DFT results

1. Li3NiCoO5 (P-1), element: Li: PBEsol, harmonic, at constant volume constant-volume heat capacity at 298 K (PBEsol, harmonic approximation) 181 J/(mol K)